compound  symmetry  case  functional  result
AgNbZr2(110) surface  P4/mmm  7.2 Å film  r2SCAN  density of electronic states g(E) within roughly 0.2 eV on either side of the Fermi level 1.417 states/eV per atom
PdNi3Si2  P-6m2  on the lattice of CoNi3Si2  optB88-vdW  density of electronic states g(E) within roughly 0.2 eV on either side of the Fermi level 0.509 states/eV per atom
Ti2TaMo3  P4mm  (110) surface, 4.4 Å film  r2SCAN  density of electronic states g(E) within roughly 0.2 eV on either side of the Fermi level 1.246 states/eV per atom
AgAuSrBa  F-43m  -  HISS  density of electronic states g(E) within roughly 0.2 eV on either side of the Fermi level 0.678 states/eV per atom; average band velocity magnitude at EF 5.643 10⁵ m/s; polycrystalline shear modulus in the Voigt-Reuss-Hill approximation 13.63 GPa; E_VRH 35.37 GPa; elastic stiffness c11 49.34 GPa; elastic stiffness c12 19.10 GPa